According to r2SCAN, the zirconium lead boride Zr₂PbB in R3̄m has a unit cell volume (hexagonal axes, Z = 3) of 240.0 Å³. At the r2SCAN level, Mg3RhPt2 in P-3m1 shows a unit cell volume (12 atoms) of 181.0 Å³. At the r2SCAN level, the hafnium boride HfB₁₂ in Fm3̄m shows a unit cell volume of 400.9 Å³ and a number of atoms in the cell of 52. According to HSE06, Hf₃N₃O₄Ta in R3m has a unit cell volume (hexagonal axes, 33 atoms) of 498.6 Å³. At the LDA level, intermetallic Mg₆CuAl in Amm2 shows a unit cell volume of 300.4 Å³ and a number of atoms in the cell of 16. At the r2SCAN level, AgTlGeF6 in P312 shows a unit cell volume of 160.6 Å³ and a number of formula units Z of 1. According to r2SCAN, the zirconium tin oxide Zr₅Sn₄O₁₅ in P1̄ has a unit cell volume (Z = 2) of 639.8 Å³. According to SevenNet-0 (machine-learned potential), Sr3P4 in Fdd2 has a unit cell volume of 1476 Å³ and a number of formula units Z of 8. At the PBEsol level, intermetallic LuScOsPt in F4̄3m shows a unit cell volume (Z = 4) of 279.8 Å³. At the PET-OMat-S (machine-learned potential) level, TaNi2Ga in P4/mmm shows a unit cell volume of 53.14 Å³, a number of formula units Z of 1 and a volume per atom of 13.29 Å³. According to r2SCAN, ZrS in I41md has a unit cell volume of 143.1 Å³, a number of formula units Z of 4 and a volume per atom of 17.89 Å³. According to r²SCAN+SOC, intermetallic Mo₅W₃ in P4/mmm has a unit cell volume of 125.9 Å³ and a number of formula units Z of 1. According to r2SCAN, intermetallic LaRh₂Zn₃ in P6/mmm has a unit cell volume (6 atoms) of 104.8 Å³. According to r²SCAN+rVV10, CsNd2CuS4 in Cmcm has a unit cell volume of 823.4 Å³ and a number of formula units Z of 4. According to PBEsol, the magnesium cadmium selenide MgCdSe₂ in P6̄m2 has a unit cell volume of 103.3 Å³ and a number of formula units Z of 1. At the r2SCAN level, NaBaB9O15 in R3c shows a unit cell volume (hexagonal axes, 156 atoms) of 1866 Å³ and a volume per atom of 11.96 Å³. According to r2SCAN, the lithium zirconium tin oxide Li₈ZrSnO₈ in Amm2 has a unit cell volume of 376.3 Å³ and a number of atoms in the cell of 36. At the HSE06 level, the strontium scandium oxide SrSc₂O₄ in Cmcm shows a unit cell volume (Z = 4) of 351.1 Å³ and a volume per atom of 12.54 Å³. According to PBEsol, Ni4FePt3 in I4/mmm has a unit cell volume of 199.3 Å³ and a number of atoms in the cell of 16. At the LDA level, HgSe₃Te₃Zn₅ in P3m1 shows a unit cell volume of 303.3 Å³ and a number of formula units Z of 1. At the HISS level, Al₂CoCu₂PtZr₂ in P4̄m2 shows a unit cell volume of 120.1 Å³ and a number of formula units Z of 1. At the MACE-MPA-0 (machine-learned potential) level, the gallium aluminum arsenide Ga₂AlAs₃ in Cm shows a unit cell volume of 565.4 Å³ and a number of atoms in the cell of 24. At the r2SCAN level, the potassium sodium zinc oxide KNaZnO₂ in C2/m shows a unit cell volume of 300.1 Å³, a number of atoms in the cell of 20 and a volume per atom of 15.00 Å³. According to r²SCAN+U, the zinc iron indium oxide Zn₂FeInO₅ in P6₃/mmc has a unit cell volume (Z = 2) of 214.0 Å³. According to r2SCAN, intermetallic ScZrNiPt in F4̄3m has a unit cell volume (16 atoms) of 275.4 Å³. According to PBEsol, the manganese zinc telluride MnZn₃Te₄ in P4̄2m has a unit cell volume of 226.4 Å³ and a number of formula units Z of 1. According to PBEsol, intermetallic Ta₃Au₂ in I4/mmm has a unit cell volume of 172.3 Å³, a number of atoms in the cell of 10 and a volume per atom of 17.23 Å³. According to PBE, HfO₈SiZr₂ in Cmm2 has a unit cell volume of 279.0 Å³, a number of formula units Z of 2 and a volume per atom of 11.62 Å³. According to HSE06, the zinc indium oxide Zn₂In₂O₅ in R3m has a unit cell volume (hexagonal axes, 27 atoms) of 348.6 Å³ and a volume per atom of 12.91 Å³. According to LDA, the lithium iridium silicide LiIr₂Si in Fm3̄m has a unit cell volume of 189.1 Å³ and a number of formula units Z of 4. According to r2SCAN, the copper cobalt tin selenide CuCoSnSe₄ in Imma has a unit cell volume of 584.7 Å³, a number of formula units Z of 4 and a volume per atom of 20.88 Å³. At the PBEsol level, the tin silicide SnSi₂ in P6/mmm shows a unit cell volume (3 atoms) of 58.50 Å³.